{"compound": "ZrRhGa5", "space_group": "P4/mmm, No. 123", "method": "DFT-r2SCAN", "plasma frequency [eV]": 5.68, "rms Fermi velocity [×10⁵ m/s]": 8.35, "resistivity times mean free path [×10⁻¹⁶ Ω m²]": 13.2, "lowest plasma frequency [eV]": 4.01, "highest plasma frequency [eV]": 6.35, "resistivity times mean free path along best axis [×10⁻¹⁶ Ω m²]": 10.7}
{"compound": "Ni2Rh", "space_group": "Immm, No. 71", "method": "DFT-r2SCAN", "plasma frequency [eV]": 6.04, "rms Fermi velocity [×10⁵ m/s]": 4.71, "resistivity times mean free path [×10⁻¹⁶ Ω m²]": 7.50, "lowest plasma frequency [eV]": 5.49, "highest plasma frequency [eV]": 6.77, "resistivity times mean free path along best axis [×10⁻¹⁶ Ω m²]": 5.48}
{"compound": "BaAu2Al", "space_group": "P63/mmc, No. 194", "method": "DFT-r2SCAN", "plasma frequency [eV]": 5.19, "rms Fermi velocity [×10⁵ m/s]": 8.18, "resistivity times mean free path [×10⁻¹⁶ Ω m²]": 15.9, "lowest plasma frequency [eV]": 2.26, "highest plasma frequency [eV]": 6.15, "resistivity times mean free path along best axis [×10⁻¹⁶ Ω m²]": 11.7}
{"compound": "Mg2GaAl9", "space_group": "P4/mmm", "method": "DFT-r2SCAN", "plasma frequency [eV]": 9.16, "rms Fermi velocity [×10⁵ m/s]": 12.3, "resistivity times mean free path [×10⁻¹⁶ Ω m²]": 7.60, "lowest plasma frequency [eV]": 8.39, "highest plasma frequency [eV]": 9.52, "resistivity times mean free path along best axis [×10⁻¹⁶ Ω m²]": 7.09}